{"formula": "KAs", "sg": "P212121", "xc": "r2SCAN+rVV10", "As–As nearest-neighbor distance [Å]": 2.48, "K–As nearest-neighbor distance [Å]": 3.28}
{"formula": "La2Pd2Sn", "sg": "Immm", "xc": "r2SCAN", "Pd–Pd nearest-neighbor distance [Å]": 2.73, "Pd–Sn nearest-neighbor distance [Å]": 2.88, "La–Pd nearest-neighbor distance [Å]": 3.02}
{"formula": "La2ON", "sg": "R-3m", "xc": "r2SCAN", "La–N nearest-neighbor distance [Å]": 2.59, "La–O nearest-neighbor distance [Å]": 2.63}
{"formula": "VMo5B4", "sg": "P4/m", "xc": "r2SCAN", "B–B nearest-neighbor distance [Å]": 1.90, "Mo–B nearest-neighbor distance [Å]": 2.34, "V–B nearest-neighbor distance [Å]": 2.39}
{"formula": "Sr10Mg5WMo4O30", "sg": "P-1", "xc": "r2SCAN", "Mo–O nearest-neighbor distance [Å]": 1.91, "W–O nearest-neighbor distance [Å]": 1.92, "Mg–O nearest-neighbor distance [Å]": 2.05, "Sr–O nearest-neighbor distance [Å]": 2.61}
{"formula": "MgTaNiIr", "sg": "F-43m", "xc": "r2SCAN", "Mg–Ir nearest-neighbor distance [Å]": 2.68, "Mg–Ni nearest-neighbor distance [Å]": 2.68, "Ta–Ni nearest-neighbor distance [Å]": 2.68}
{"formula": "Hg-1212 (Hg-1212)", "xc": "r2SCAN", "Cu–O nearest-neighbor distance [Å]": 1.93, "Hg–O nearest-neighbor distance [Å]": 1.98, "Ca–O nearest-neighbor distance [Å]": 2.48, "Ba–O nearest-neighbor distance [Å]": 2.72}
{"formula": "Na2Ga2As3", "sg": "P21/c", "xc": "r2SCAN", "Ga–As nearest-neighbor distance [Å]": 2.43, "As–As nearest-neighbor distance [Å]": 2.48, "Na–As nearest-neighbor distance [Å]": 2.86}
{"formula": "ZrZnInAl", "sg": "Pmmm", "xc": "r2SCAN", "Zn–In nearest-neighbor distance [Å]": 2.93, "Zr–Al nearest-neighbor distance [Å]": 2.93}
{"formula": "Lu2FeC4", "sg": "Ibam", "xc": "r2SCAN", "C–C nearest-neighbor distance [Å]": 1.37, "Fe–C nearest-neighbor distance [Å]": 1.89, "Lu–C nearest-neighbor distance [Å]": 2.31}
{"formula": "CaAs2", "sg": "P21/m", "xc": "r2SCAN", "As–As nearest-neighbor distance [Å]": 2.50, "Ca–As nearest-neighbor distance [Å]": 3.04}
{"formula": "CuAu2InO6", "sg": "C2/c", "xc": "r2SCAN+U+rVV10", "Cu–O nearest-neighbor distance [Å]": 1.86, "Au–O nearest-neighbor distance [Å]": 1.95, "In–O nearest-neighbor distance [Å]": 2.19}
{"formula": "YMgGe", "sg": "Pnma", "xc": "r2SCAN", "Mg–Ge nearest-neighbor distance [Å]": 2.74, "Y–Ge nearest-neighbor distance [Å]": 3.02}
{"formula": "Rb4La3CeS8", "sg": "R-3m", "xc": "r2SCAN+rVV10", "Ce–S nearest-neighbor distance [Å]": 2.89, "La–S nearest-neighbor distance [Å]": 2.91, "Rb–S nearest-neighbor distance [Å]": 3.36}
{"formula": "Rb3CoO2", "sg": "Pnma", "xc": "r2SCAN", "Co–O nearest-neighbor distance [Å]": 1.75, "Rb–O nearest-neighbor distance [Å]": 2.78}
{"formula": "La3Pt2CuIn3", "sg": "P-62m", "xc": "r2SCAN", "Cu–In nearest-neighbor distance [Å]": 2.76, "Pt–In nearest-neighbor distance [Å]": 3.03, "La–Pt nearest-neighbor distance [Å]": 3.10}